Computed values

According to optB88-vdW, Al₂GeSe (I-42d) (-2.4% biaxial strain in the (001) plane, other dimensions held) has a mean electron mass of 0.35 m_e.

According to DFT-r2SCAN, Zr₂Cr₄Ni₃C₃ (C2/c) has a plasma frequency of 1.74 eV, a rms Fermi velocity of 1.53 ×10⁵ m/s, a resistivity times mean free path of 26.6 ×10⁻¹⁶ Ω m², a lowest plasma frequency of 1.16 eV, a highest plasma frequency of 2.00 eV and a resistivity times mean free path along best axis of 19.9 ×10⁻¹⁶ Ω m².

According to r2SCAN+U+rVV10, ordered TiI₁.₅Br₁.₅ (P-62m) has an electron density of states mass of 9.1 m_e, an effective density of conduction states at 300 K of 6.9e+20 per cm³, a distance to the next conduction band of its spin of 0.00 eV, a hole mass of 2.8 m_e, a hole density of states mass of 5.8 m_e and an effective density of valence states at 300 K of 3.5e+20 per cm³.

At the HISS+SOC level, BaSr₂Ca₃Mg₆ (C2/m) shows a calculated band gap of 0.00 eV.

At the DFT-r2SCAN level, Sc₃Ni₂Ge₄ (C2/m) shows a colour CIELAB (L*) of 75, a colour CIELAB (a*) of 0.00, a colour CIELAB (b*) of 1 and a colour CIELAB (C*) of 1.

At the PET-OMat-S (machine-learned potential) level, MnFePtNi (Pmmm) shows a volume of 11.9 Å³/atom.

At the r2SCAN+rVV10 with HSE06 band edges level, As on the In site in In₂AlAs₃ (I-4m2) shows a unpaired electrons (charge +2) of 0.00, a unpaired electrons (charge +1) of 1 and a unpaired electrons (charge 0) of 0.00.

At the r2SCAN+U level, NiGeIrO₆ (P-31c) shows a quadrupole coupling size (Ge) of 9.30 MHz, a highest NQR line (Ge) of 1.53 MHz, a field gradient Vzz (O) of -7.17 ×10²¹ V/m², a field gradient's asymmetry (O) of 0.52, a quadrupole coupling size (O) of 4.44 MHz and a highest NQR line (O) of 1.27 MHz.

At the DFT-HSE06 level, Mg3ZnTe4 (P-43m) shows a calculated band gap of 2.77 eV.

According to DFT-r2SCAN, Y4O5 (P-1) has a net moment of 0.00 μB/atom.

According to rVV10, C₂F₃N (Cmc2₁) (at 3 GPa) (remark: doubtful) has a hole mass (harmonic mean over directions) of 5.478 m_e.

At the r2SCAN+rVV10 shifted to the HSE06 gap level, K₇O₂I₃ (Cmmm) shows a refractive index at long wavelengths of 1.74, an electronic permittivity of 3.01, a refractive index at 589 nm of 1.79, a birefringence at long wavelengths of 0.026, a birefringence at 589 nm of 0.036 and an onset of direct absorption at 1 per μm of 2.62 eV.

According to DFT-r2SCAN, recoil-free γ-ray resonance absorption by iridium-193 in Ti₂Ni₃Ir₃ (Pmmm) has a mean isomer shift against Ir metal of 1.08 mm/s.

According to r2SCAN+U, BaLa₂CoO₅ (Immm) has an energy above hull of 18 meV/atom and a density of 6.55 g/cm³.

At the r2SCAN + spin-orbit coupling level, vacancy-ordered double perovskite K2TiCl6 (Fm-3m) shows a valence split off energy of 0.068 eV, a valence spin splitting of 0.00 meV, a valence spin splitting coefficient α of 0.00 eV Å, a conduction spin splitting of 0.00 meV and a conduction spin splitting coefficient α of 0.00 eV Å.

According to DFT-r2SCAN, LaAu₂(SO₄)₄ (C2/m) has a mean electron mass of 10.00 m_e.

According to r2SCAN with HSE06 band edges, Se on Zn's site in Zn8Se7S (F-43m) (site 16e at 0.62 0.62 0.62) (remark: further charges may be stable) has a zero phonon line (hole capture at charge -2) of 1.78 eV, a relaxation energy (hole capture at charge -2) of 0.62 eV, a mean phonon energy (hole capture at charge -2) of 15 meV, a lower bound on the Huang Rhys factor (hole capture at charge -2) of 41.7, a classical barrier to nonradiative capture (hole capture at charge -2) of 0.55 eV and an emission peak if radiative (hole capture at charge -2) of 1.16 eV.

At the DFT-r2SCAN level, V₂FeIr (Pccm) shows a density of 10.96 g/cm³, an energy above competing phases of 29 meV/atom, a cohesive energy of 5.69 eV/atom and a states at Fermi level of 0.60 per eV per atom.

At the DFT-r2SCAN level, CrMn₂Ni (P4/mmm) shows a calculated band gap of 0.00 eV.

According to DFT-r2SCAN, MgNbIrZn(100) (F-43m) has a surface energy of 2.10 J/m2.

At the r2SCAN+rVV10 level, non-crystalline Si₀.₅₅Ca₀.₃₆Mg₀.₀₉O₁.₅₅ (remark: a learned potential made the glass) shows a density of 2.75 g/cm³.

At the DFT-r2SCAN level, the (11-2) facet of rankinite (Ca₃Si₂O₇) shows a surface energy of 1.00 J/m2.

At the DFT-r2SCAN level, TiNbNi₂ (Pm) (no spin) shows a density of 7.90 g/cm³, a cohesive energy of 5.41 eV/atom and a states at Fermi level of 0.886 per eV per atom.

At the DFT-r2SCAN level, Ni₂₄Ge₂₄C (Pm) (no spin) shows a density of 8.08 g/cm³, a cohesive energy of 4.52 eV/atom and a states at Fermi level of 0.32 per eV per atom.